DFT results

## CuAlTeS (P-4)
PBEsol results
effective mass of electrons: 0.15 m₀

## Cu$_{4}$CoSn$_{2}$S$_{7}$ (C2)
HSE06 results
remark: not the ground state
effective mass of electrons: 0.17 m₀

## CsLiSnSe$_{2}$ (C2/m)
r2SCAN+rVV10 results
effective mass of electrons: 0.34 m₀

## YCr$_{2}$MoO$_{6}$ (R3)
r2SCAN+U results
effective mass of electrons: 1.80 m₀

## YAgSn$_{2}$S$_{4}$ (P2/m)
r²SCAN results
effective mass of electrons: 0.58 m₀

## β-cesium lead bromide
r²SCAN results
effective mass of electrons: 0.25 m₀

## LaBiO$_{4}$ (I4$_{1}$/a)
r²SCAN results
effective mass of electrons: 0.52 m₀

## KNaAgP (P21/m)
r2SCAN+rVV10 results
effective mass of electrons: 0.31 m₀

## Mg6MnO8 (Fm-3m)
r2SCAN+U results
effective mass of electrons: 2.20 m₀

## TlMgAuSe$_{2}$ (P2/c)
r2SCAN+rVV10 results
effective mass of electrons: 0.42 m₀

## Ga$_{5}$AlP$_{4}$As$_{2}$ (P3m1)
WC results
effective mass of electrons: 0.22 m₀

## Cs2Fe2I5Br (Cm)
r²SCAN results
remark: doubtful
effective mass of electrons: 8.81 m₀

## Sr$_{3}$Al$_{2}$TiO$_{8}$ (P-3m1)
r²SCAN results
effective mass of electrons: 5.20 m₀

## La$_{3}$PuO$_{8}$ (Cmcm)
r²SCAN results
effective mass of electrons: 24.00 m₀

## CsMg3ZnSbAs2 (Pmm2)
PBEsol results
effective mass of electrons: 0.15 m₀

## AgCd$_{3}$Cl$_{8}$ (C2/m)
r2SCAN+rVV10 results
effective mass of electrons: 2.20 m₀

## Rb3ScNb2O8 (P-3m1)
r²SCAN results
effective mass of electrons: 1.20 m₀

## SnGeSTe (Pm)
rev-vdW-DF2 results
effective mass of electrons: 0.27 m₀

## Li6PO5F (F-43m)
BLYP results
effective mass of electrons: 0.68 m₀

## Ba$_{4}$Nb$_{2}$O$_{9}$ (P-3m1)
r²SCAN results
effective mass of electrons: 0.85 m₀

## YBeF$_{5}$ (C2/c)
r²SCAN results
effective mass of electrons: 0.64 m₀

## InGaS$_{2}$ (R3m)
r2SCAN+D3(BJ) results
effective mass of electrons: 0.20 m₀

## struvite-type TlMgAsO$_{4}$·6H$_{2}$O
r2SCAN+rVV10 results
effective mass of electrons: 1.30 m₀

## C$_{15}$H$_{10}$Cl$_{2}$O (P-1)
r2SCAN+rVV10 results
effective mass of electrons: 4.90 m₀

## CsKGeF6 (P312)
r²SCAN results
effective mass of electrons: 0.62 m₀

## LaSc$_{3}$O$_{6}$ (Imm2)
mBJ results
remark: doubtful
effective mass of electrons: 6.36 m₀

## AgPbInS$_{3}$ (Cm)
PBEsol results
remark: doubtful
effective mass of electrons: 0.43 m₀

## strontium tantalum oxynitride (SrTaO$_{2}$N) (Pmc2$_{1}$)
r²SCAN results
effective mass of electrons: 0.73 m₀

## Rb$_{2}$MgThSe$_{4}$ (P2/m)
r2SCAN+rVV10 results
effective mass of electrons: 0.80 m₀

## C$_{16}$H$_{24}$N$_{2}$NiO$_{10}$S$_{2}$ (P-1)
r2SCAN+rVV10 results
effective mass of electrons: 34.00 m₀

## α-potassium nitrate
r²SCAN results
effective mass of electrons: 2.30 m₀

## GaAl$_{2}$P$_{2}$Sb (I-4m2)
TASK results
effective mass of electrons: 0.32 m₀